Computed values

PBEsol+DMFT gives Hf₄Pd (110) (space group I4/mmm) (4.5 Å film) a linear specific heat coefficient γ of 10.740 mJ/(mol K²). PBEsol+DMFT gives V₂Al₃ (space group C2/m) a linear specific heat coefficient γ of 5.605 mJ/(mol K²). PBEsol+DMFT predicts that TaNi2B4 (space group Immm) has a linear specific heat coefficient γ of 6.853 mJ/(mol K²). PBEsol+DMFT gives MgNbGa₂ (space group P4/mmm) (on the lattice of MgZrGa2) a linear specific heat coefficient γ of 5.720 mJ/(mol K²). PBEsol+DMFT gives Pt₄TiSSe₉ (space group P3m1) a linear specific heat coefficient γ of 7.42 mJ/(mol K²). PBEsol+DMFT gives PdSe₂F (space group C222₁) (+3% uniaxial strain along [100]) a linear specific heat coefficient γ of 4.648 mJ/(mol K²). PBEsol+DMFT predicts that NbAlCo₄ (space group F4̄3m) has a linear specific heat coefficient γ of 25.446 mJ/(mol K²). PBEsol+DMFT gives ZrW₂CrMo₂N₆ (space group P312) a linear specific heat coefficient γ of 18.29 mJ/(mol K²). PBEsol+DMFT predicts that Co₃Ni₂ (space group P4/mmm) (+1.5% biaxial strain in the (110) plane) has a linear specific heat coefficient γ of 90.75 mJ/(mol K²). PBEsol+DMFT gives full-Heusler ZrCo₂Ga (+2% biaxial strain in the (001) plane) a linear specific heat coefficient γ of 19.232 mJ/(mol K²). PBEsol+DMFT gives Ca₂VO₄ (space group I4/mmm) (on the lattice of Sr2VO4) a linear specific heat coefficient γ of 35.343 mJ/(mol K²). PBEsol+DMFT gives BaNiSe₃ (space group P6₃/mmc) a linear specific heat coefficient γ of 10.115 mJ/(mol K²).